Computed values

Task: estimate the PET-MAD-S 1.6 (machine-learned potential) result for Ru2Ni6Si3Ge (Pm).
Answer: unit-cell volume 140.0 Å³ and number of formula units Z 1

Task: estimate the DFT-r2SCAN result for Th3CN2 (P-3m1).
Answer: unit-cell volume (Z = 1) 108.2 Å³

Task: estimate the rigid-ion Morse (force field) result for clinopyroxene MgGeO3.
Answer: unit-cell volume (40 atoms) 464.3 Å³ and volume per atom 11.61 Å³

Q: What does DFT-r2SCAN give for Ca2In3Cu2 (C2/m)?
A: The unit-cell volume is 315.6 Å³ and the number of atoms in the cell is 14.

Q: What does DFT-r2SCAN give for Cu2BrCl (P-4m2)?
A: The unit-cell volume is 83.44 Å³ and the number of formula units Z is 1.

Q: What does optB88-vdW give for Ba2CuZnAl2 (P-6m2)?
A: The unit-cell volume is 175.9 Å³ and the number of atoms in the cell is 6.

Q: What does r2SCAN+D4 give for LaTe3 (Cmcm)?
A: The unit-cell volume is 521.8 Å³ and the number of formula units Z is 4.

Q: What does rev-vdW-DF2 give for MgHfIr2 (Fm-3m)?
A: The unit-cell volume (Z = 4) is 258.8 Å³ and the volume per atom is 16.17 Å³.